TaAs (tantalum arsenide) [Fdd2] was studied in PBEsol, where its ΘD (elastic) equals 374.2 K.
Th2Cu intermetallic [I4/mcm] was studied in r2SCAN+rVV10, where its E_f equals -0.1 eV atom⁻¹.
Within r2SCAN, BaAgSF [P4/nmm] is found to have a mass per unit volume of 5.83 g/cm³, a ΔE vs. competing phases of -36 meV atom⁻¹ and a cohesion energy of 4.46 eV atom⁻¹.
Within r2SCAN+rVV10, MgAl2GeSb4 [I-4] is found to have a mass per unit volume of 4.40 g/cm³, a ΔE vs. competing phases of 71 meV atom⁻¹ and a cohesion energy of 3.22 eV atom⁻¹.
Within r2SCAN+rVV10, Ca2Zn2I (calcium zinc iodide) [P6_3/mmc] is found to have a calculated bandgap of 0.0 eV.
Within PBE+D3(BJ), a free-standing 2D crystal of PtS2 (platinum sulfide) (2L, parallel, top-layer S over bottom-layer Pt) is found to have an EA of 4.7 eV.
V9O8Cl2 [R-3m] was studied in r2SCAN+rVV10, where its cell volume per atom equals 11 Å³/atom.
Within MACE-MPA-0 (machine-learned potential), tetragonal LiInO2 is found to have a cell volume per atom of 11 Å³/atom.
Within r2SCAN+rVV10, Y8Ge3I8 [P2/m] is found to have a mass per unit volume of 5.09 g/cm³, a cohesion energy of 4.44 eV atom⁻¹ and a N(EF) of 0.391 per eV per atom.
Within GLLB-SC, Ruddlesden-Popper Ba2SnO4 [I4/mmm] (uniaxial [001] strain of +1.6%, laterally clamped) is found to have a hole eff. mass (directional harmonic avg.) of 1.960 m₀.
D024 HfPd3 [P6_3/mmc] was studied in PBE, where its mass per unit volume equals 12.77 g/cm³, its ΔE vs. competing phases equals -121 meV atom⁻¹, its cohesion energy equals 5.25 eV atom⁻¹ and its N(EF) equals 0.16 per eV per atom.
Within r2SCAN, from the Fermi surface, Co2SbAs [P-6m2] is found to have a mean plasma frequency of 5.42 eV.
Within r2SCAN+rVV10, Tl4Pb3Te2Se3 [R-3m] is found to have a mass per unit volume of 8.23 g/cm³, a ΔE vs. competing phases of 34 meV atom⁻¹ and a cohesion energy of 3.12 eV atom⁻¹.
Within PBEsol, a (110) film of VPtSi (about 8 Å thick (on the ordered crystal's own axes), with Nb for the outermost Si) is found to have a WF of 4.3 eV.
Heusler ScPd2Sn [Fm-3m] was studied in rev-vdW-DF2, where its density of states within about 0.2 eV of the Fermi energy equals 0.511 states/eV per atom and its average Fermi velocity equals 4.848 10⁵ m/s.
C15 NaAu2 was studied in r2SCAN, where its B0 equals 84 GPa.
Within PBE0, AlAs (aluminum arsenide) ([001] axis strained uniaxially by +1.5%) is found to have a calculated bandgap of 2.7 eV. Experimentally, unstrained AlAs (F-43m) has a band gap of 2.13 eV (indirect).
Within LDA, zinc-blende AlP [F-43m] (at 0.5 GPa) is found to have a cell volume per atom of 20 Å³/atom.
Na3Y2LuS6 (sodium yttrium lutetium sulfide) [C2/m] was studied in LDA, where its E_f equals -2.0 eV atom⁻¹.
hexagonal MoP was studied in AM05, where its basal-plane ρλ equals 12.45 10⁻¹⁶ Ω m² and its ρ × λ parallel to the c axis equals 8.923 10⁻¹⁶ Ω m².
Within PBEsol on HSE06 bands + SOC, HfPtSi (hafnium platinum silicide) [F-43m] (+2.4% equibiaxial strain in (001)) is found to have an isotropic average of the electron mobility at room temperature of 51.53 cm²/Vs, an average in-plane electron mobility at room temperature (strain plane) of 63.03 cm²/Vs, a μn (300 K, normal to strain plane) of 28.53 cm²/Vs, an orientation-averaged mobility of holes at room temperature of 248.3 cm²/Vs, an average μh in the strain plane at room temperature of 233.1 cm²/Vs and a mobility of holes along the normal to the strained plane at room temperature of 278.9 cm²/Vs.
Fe2VO4 [Cm] was studied in r2SCAN+U (remark: the magnetic order is undecided), where its largest site-resolved magnetic moment equals 3.71 Bohr magnetons, its spontaneous magnetization equals 0.31 T and its ferromagnetic stabilization energy relative to the lowest competing magnetic order equals -75 meV per magnetic atom. As measured, Fe2VO4 (spinel, Fd-3m) has a saturation moment per atom of 0.103 μB (4.2 K, at 11 kG, vibrating coil magnetometer).
Ca(OH)2·H2O [Cmc2_1] was studied in r2SCAN+D3, where its mass per unit volume equals 2.09 g/cm³ and its ΔE vs. competing phases equals 21 meV atom⁻¹.
Within r2SCAN+rVV10, LaZnSbO [P4/nmm] is found to have a cell volume per atom of 21 Å³/atom.